Q: What does r²SCAN give for hexagonal intermetallic Ti6NiSn2 (P-62m)?
A: The Bader partial charge averaged over Ti sites is 0.98 e, the Bader partial charge averaged over Ni sites is -2.37 e and the Bader partial charge averaged over Sn sites is -1.75 e.

Q: What does r²SCAN give for TiNbGa (P63/mmc)?
A: The Bader partial charge averaged over Ti sites is 1.12 e, the Bader partial charge averaged over Nb sites is 0.15 e and the Bader partial charge averaged over Ga sites is -1.27 e.

Task: estimate the r²SCAN result for rhombohedral intermetallic V2MoRh9 (R3m).
Answer: Bader partial charge averaged over V sites 1.29 e, Bader partial charge averaged over Mo sites 1.02 e and Bader partial charge averaged over Rh sites -0.40 e

Task: estimate the r²SCAN result for La2Y2In (R-3m).
Answer: Bader partial charge averaged over La sites 0.81 e, Bader partial charge averaged over Y sites 0.22 e and Bader partial charge averaged over In sites -2.05 e